Calculated properties

| formula | symmetry | system | theory | Seebeck coefficient at 900 K (doping 1e+18 per cm³) [μV/K] | Seebeck coefficient at 900 K (doping 1e+19 per cm³) [μV/K] | Seebeck coefficient at 900 K (doping 1e+20 per cm³) [μV/K] | Seebeck coefficient at 900 K (doping 1e+21 per cm³) [μV/K] |
|---|---|---|---|---|---|---|---|
| Bi3AsS6 | P21/m | electrons | HSE06+SOC | -486 | -365 | -172 | -42 |